Computed values

Na₂Au₂In intermetallic [P4/mbm]; r²SCAN; crystal density: 8.05 g/cm^3; cohesion energy: 2.61 eV atom⁻¹; DOS at EF: 0.29 per eV per atom
lanthanum nickel nitride (La₃NiN) [Pnma]; r²SCAN; crystal density: 6.86 g/cm^3; signed distance to the hull of all other phases (positive above): 1 meV per atom; cohesion energy: 4.99 eV atom⁻¹; DOS at EF: 0.75 per eV per atom
KNaTeS₂ [Cmc2₁]; r²SCAN+rVV10; crystal density: 3.24 g/cm^3; cohesion energy: 3.02 eV atom⁻¹
rubidium calcium tin oxide (Rb₂CaSn₃O₈) [R-3m]; r²SCAN; crystal density: 4.76 g/cm^3; signed distance to the hull of all other phases (positive above): 37 meV per atom; cohesion energy: 4.60 eV atom⁻¹
ZrOsB [P-62m]; r²SCAN; crystal density: 12.07 g/cm^3; signed distance to the hull of all other phases (positive above): 44 meV per atom; cohesion energy: 7.37 eV atom⁻¹; DOS at EF: 0.26 per eV per atom
Mn₃O₄Br [P4/nmm]; GGA-PBE; crystal density: 3.72 g/cm^3; signed distance to the hull of all other phases (positive above): 46 meV per atom; cohesion energy: 4.66 eV atom⁻¹
CdVF4 [P2/c]; r²SCAN; crystal density: 4.90 g/cm^3; signed distance to the hull of all other phases (positive above): 80 meV per atom; cohesion energy: 4.28 eV atom⁻¹
lithium manganese technetium oxide (LiMnTc₂O₆) [R3]; r²SCAN+U; crystal density: 5.62 g/cm^3; DOS at EF: 0.206 per eV per atom
orthorhombic CsPbBr3 [Pnma]; r²SCAN+rVV10; crystal density: 5.23 g/cm^3; signed distance to the hull of all other phases (positive above): -3 meV per atom; cohesion energy: 3.16 eV atom⁻¹; vs expt.: density = 4.86 g/cm³ (orthorhombic)
sodium chromium tin oxide (NaCrSnO₄) [Pm]; r²SCAN; crystal density: 4.73 g/cm^3; signed distance to the hull of all other phases (positive above): 71 meV per atom; cohesion energy: 4.78 eV atom⁻¹
lanthanum nitride (LaN₂) [Fm-3m]; r²SCAN; crystal density: 5.575 g/cm^3; average nearest-neighbor distance: 2.527 Å; a: 5.837 Å; average distance from the N site to its 4 nearest neighbors: 2.527 Å
LiOH·H₂O [C2/m]; optB86b-vdW; crystal density: 1.26 g/cm^3; signed distance to the hull of all other phases (positive above): 61 meV per atom; vs expt.: LiOH(H2O) (monoclinic, C2/m): density = 1.51 g/cm³